Calculated properties

amorphous Ga30Si11Te59; r2SCAN+rVV10 (remark: a learned potential made the glass); density: 4.99 g/cm³
NbV3C2 (Imma); r2SCAN; density: 6.30 g/cm³; energy above competing phases: 101 meV/atom; cohesive energy: 6.42 eV/atom; states at Fermi level: 0.65 per eV per atom
YAlSi (Cmcm, #63); vdW-DF-cx; density: 3.90 g/cm³; energy above competing phases: 210 meV/atom; states at Fermi level: 0.54 per eV per atom
MnFeSi5 (Cmmm, #65); r2SCAN; density: 4.56 g/cm³; energy above competing phases: 71 meV/atom; cohesive energy: 4.61 eV/atom; states at Fermi level: 0.20 per eV per atom
LaNiIrO6 (P312); r2SCAN; density: 7.05 g/cm³; energy above competing phases: 32 meV/atom; cohesive energy: 5.33 eV/atom
NbMo2S3Se3 (Cm, #8); r2SCAN+D3(BJ); density: 5.828 g/cm³; mean distance to the nearest neighbour: 2.455 Å; lattice constant a: 12.55 Å; lattice constant b: 3.304 Å; lattice constant c: 9.875 Å; β of the conventional cell: 120.7 °
Sc5HfN5 (C2/m, #12); r2SCAN; density: 5.71 g/cm³; energy above competing phases: 28 meV/atom; cohesive energy: 6.56 eV/atom; states at Fermi level: 0.28 per eV per atom
orthorhombic Sr2Si (Pnma); r2SCAN; density: 3.37 g/cm³; energy above competing phases: -35 meV/atom; cohesive energy: 3.22 eV/atom
CuNi2Mn3(PO4)6 (R3, #146); r2SCAN; density: 3.72 g/cm³; energy above competing phases: 54 meV/atom; cohesive energy: 5.10 eV/atom
Ti2MnCoSb2 (R3m, #160); r2SCAN (remark: doubtful); density: 6.964 g/cm³; mean distance to the nearest neighbour: 2.552 Å; lattice constant a: 4.238 Å; lattice constant c: 20.84 Å; mean distance from the Mn site to its 8 nearest neighbours: 2.631 Å
zircon-type GdVO4; r2SCAN+U; density: 5.48 g/cm³; energy above competing phases: -204 meV/atom; vs experiment: density 5.47 g/cm³ (single crystal)
Ba2Fe6O11 (P-6); r2SCAN+U; density: 4.44 g/cm³; energy above competing phases: 86 meV/atom
1T-CoTe2; r2SCAN+rVV10; density: 7.74 g/cm³; energy above competing phases: 21 meV/atom; cohesive energy: 3.50 eV/atom; states at Fermi level: 0.45 per eV per atom; vs experiment: CoTe2 (marcasite, Pnnm): density 8 g/cm³ (from X-ray cell), cohesive energy 3.1 eV per atom (atomization enthalpy at 298 K, emf cell)
Co–Zr–B metallic glass (69 at.% Co, 13 at.% Zr and 18 at.% B); r2SCAN (remark: a learned potential made the glass); density: 8.03 g/cm³
BaRhBi (Pnma, #62); r2SCAN; density: 9.18 g/cm³; energy above competing phases: 168 meV/atom; cohesive energy: 3.81 eV/atom; states at Fermi level: 0.65 per eV per atom
Cs2PdAuBr6 (I4/mmm, #139); r2SCAN+rVV10; density: 5.76 g/cm³; energy above competing phases: 10 meV/atom; cohesive energy: 2.94 eV/atom; states at Fermi level: 0.16 per eV per atom
a-Si0.56Ge0.36Ca0.08Ox; r2SCAN+rVV10 (remark: a learned potential made the glass); density: 2.93 g/cm³
amorphous zinc indium oxide (Zn0.7In0.3O1.15); r2SCAN+rVV10 (remark: a learned potential made the glass); density: 6.03 g/cm³
In7AlAs8 (F-43m, #216); r2SCAN+rVV10; density: 5.42 g/cm³; energy above competing phases: 8 meV/atom; cohesive energy: 3.31 eV/atom
ScHf7Pt8Ge8 (F-43m, #216); r2SCAN; density: 12.31 g/cm³; energy above competing phases: 14 meV/atom; cohesive energy: 6.28 eV/atom; states at Fermi level: 0.25 per eV per atom
SrCaSn (Pnma, #62); r2SCAN+rVV10; density: 3.96 g/cm³; energy above competing phases: -36 meV/atom; cohesive energy: 3.36 eV/atom
Ti4AgGaC2 (P63/mmc, #194); r2SCAN; density: 5.88 g/cm³
NiAs-type ScTe; r2SCAN; density: 5.58 g/cm³; energy above competing phases: -12 meV/atom; cohesive energy: 4.49 eV/atom; states at Fermi level: 0.69 per eV per atom; vs experiment: density 5.65 g/cm³ (hexagonal, 298 K)
tetragonal TmAgTe2; r2SCAN0; density: 7.64 g/cm³; energy above competing phases: -9 meV/atom; vs experiment: density 7.78 g/cm³ (tetragonal, AgGdTe2 type, X-ray)
CaMn3O4 (I-42m, #121); r2SCAN; density: 4.05 g/cm³; energy above competing phases: 61 meV/atom; cohesive energy: 5.07 eV/atom
MgAl2O4 (I-42m, #121); r2SCAN; density: 2.83 g/cm³; cohesive energy: 5.96 eV/atom; vs experiment: MgAl2O4 (Fd-3m): cohesive energy 6.101 eV per atom; MgAl2O4 (spinel, Fd-3m): density 3.55 g/cm³ (specific gravity of mineral)
Ga2SiO3 (P1); r2SCAN; density: 4.11 g/cm³; energy above competing phases: 65 meV/atom; cohesive energy: 5.18 eV/atom; states at Fermi level: 0.06 per eV per atom
Ti3W (Cmcm, #63); r2SCAN; density: 8.22 g/cm³
Ba2EuReO6 (Fm-3m, #225); r2SCAN; density: 7.66 g/cm³; energy above competing phases: -36 meV/atom; cohesive energy: 5.84 eV/atom; states at Fermi level: 0.46 per eV per atom
MgZr2O5 (Cmcm, #63); HSE06; density: 4.441 g/cm³; mean distance to the nearest neighbour: 2.021 Å; lattice constant a: 3.966 Å; lattice constant b: 10.35 Å; lattice constant c: 10.45 Å; mean distance from Zr to its 6 nearest neighbours: 2.100 Å
Na3Ca5Bi6 (R3, #146); PBEsol; density: 5.81 g/cm³; energy above competing phases: 61 meV/atom; states at Fermi level: 0.56 per eV per atom
cubic antiperovskite Ti3TlN; PBEsol; density: 8.36 g/cm³; energy above competing phases: 27 meV/atom; states at Fermi level: 0.75 per eV per atom